Simulation summary

1. ordered Cs0.5K0.5BeBr3 (space group Cm), -0.75% isotropic strain within the (100) plane: r²SCAN maximum first-shell Br–neighbour separation r_max 2.284 Å, out-of-plane strain ε_⊥ for the (100) orientation 0.455 %